{"formula": "orthorhombic ErISe", "sg": "Pmmn", "xc": "r2SCAN+rVV10", "mean electron effective mass [electron masses]": 0.74}
{"formula": "Sb in place of Si at the interface of TiC(111) on 4H-SiC(000-1)", "case": "0.76×10¹⁴ per cm²", "xc": "DFT (r2SCAN)", "remark": "a nearly equal site gives another shift; an idealized interface; this method failed its lab check on Si and Ge", "segregation energy (from the interior of 4H-SiC) [eV]": -0.23}
{"formula": "orthorhombic intermetallic Ni₃Cu", "sg": "Pmm2", "xc": "DFT (PBEsol)", "density of states within about 0.2 eV of the Fermi level [states/eV per atom]": 1.445, "mean Fermi velocity [10⁵ m/s]": 1.892, "spin polarisation near the Fermi level [%]": -71.04, "largest spin moment on one atom [μB]": 0.507, "magnetocrystalline anisotropy (positive for an easy axis) [meV/atom]": -0.030, "magnetocrystalline anisotropy per volume (positive for an easy axis) [MJ/m³]": -0.454}
{"formula": "orthorhombic yttrium rhenium nitride (YReN₃)", "sg": "Pnma", "xc": "DFT (r2SCAN)", "formation energy [eV per atom]": -0.89}
{"formula": "Ca4AsCl5", "sg": "Cmmm", "xc": "r2SCANh", "calculated least direct gap [eV]": 2.82, "calculated band gap with spin-orbit coupling [eV]": 2.76, "density [g/cm³]": 2.47, "energy above competing phases [meV/atom]": 32}
{"formula": "Mg2SnGeP4", "sg": "I-4", "case": "V on Sn's site, in the growth that favours it most", "xc": "r2SCAN with HSE06 band edges", "formation energy with Fermi level in mid gap [eV]": 1.69}
{"formula": "hexagonal intermetallic LaPt₅", "sg": "P6/mmm", "case": "(10-11) slab, terminated by a half layer of Pt over Pt and LaPt₂", "xc": "DFT (r2SCAN)", "work function [eV]": 4.67}
{"formula": "tetragonal titanium zirconium silicide (TiZr₂Si₂)", "sg": "P4/mbm", "xc": "SCAN", "remark": "doubtful: it includes the strain energy of another functional's geometry", "formation energy [eV per atom]": -0.88}